We ran r²SCAN on Na$_2$CoSnI$_6$ in #146 (remark: doubtful) and found that its effective mass of electrons is 4.51 m_e.

When tetragonal SrMoO$_4$ is calculated with PBEsol, the effective mass of electrons is 2.27 m_e.

We ran r2SCAN+rVV10 on NaMgPSO$_3$·9H$_2$O in #4 and found that its effective mass of electrons is 0.49 m_e.

When Cs$_2$FeSe$_2$ in #72 is calculated with HISS (remark: doubtful), the effective mass of electrons is 0.44 m_e.

When InBO$_3$ in #167 (keeping the FeBO$_3$ lattice) is calculated with TPSS, the effective mass of electrons is 0.50 m_e.

We ran LDA on NaSbF$_6$ in #148 and found that its effective mass of electrons is 0.87 m_e.

When CsMoP$_2$O$_7$ in #14 is calculated with r2SCAN+U, the effective mass of electrons is 5.70 m_e.

When Cd$_4$BeSeTe$_4$ in #119 is calculated with r²SCAN, the effective mass of electrons is 0.12 m_e.

When AgGaP2S6 in C2 is calculated with r2SCAN+rVV10, the effective mass of electrons is 0.42 m_e.

When C$_4$H$_3$ClO$_4$ in #14 is calculated with r2SCAN+rVV10, the effective mass of electrons is 8.80 m_e.

When CsH$_2$PO$_4$ in #11 is calculated with r²SCAN, the effective mass of electrons is 0.48 m_e.

When LiSnCl$_3$ in #161 is calculated with r2SCAN+rVV10, the effective mass of electrons is 1.00 m_e.

When ordered Sr$_{0.5}$Ca$_{0.5}$PbS$_2$ in #74 is calculated with r²SCAN (remark: doubtful), the effective mass of electrons is 0.36 m_e.

We ran GLLB-SC on CuPt-ordered GaP$_{0.5}$As$_{0.5}$ (pressurized to 2 GPa) (remark: doubtful) and found that its effective mass of electrons is 0.16 m_e.

We ran HSE06+D3(BJ) on C16H4Cl4P4 in P-1 (remark: doubtful) and found that its effective mass of electrons is 1.40 m_e.

When ordered Sc$_{0.2}$Ga$_{0.8}$N in #87 is calculated with r²SCAN, the effective mass of electrons is 0.30 m_e.

When SrCuF$_4$ in #36 is calculated with r²SCAN, the effective mass of electrons is 10.00 m_e.

When Cs3Li3Bi2 in R-3m is calculated with LDA, the effective mass of electrons is 0.15 m_e.

We ran v2-sregTM on ordered Sr$_{0.5}$Ba$_{0.5}$Se$_{0.5}$Te$_{0.5}$ in #160 and found that its effective mass of electrons is 0.40 m_e.

When TaRuAs in F-43m is calculated with MS-B86bl, the effective mass of electrons is 0.23 m_e.

When Ba$_2$MnGaS$_5$ in #36 is calculated with r2SCAN+rVV10, the effective mass of electrons is 1.90 m_e.

When Sr(VO)2(PO4)2·4H2O in Cc is calculated with r2SCAN+U, the effective mass of electrons is 11.00 m_e.

When NaVTcS$_3$ in #2 is calculated with r²SCAN, the effective mass of electrons is 1.20 m_e.

When CsAgI$_2$ in #129 is calculated with r2SCAN+D3(BJ)+SOC, the effective mass of electrons is 0.41 m_e.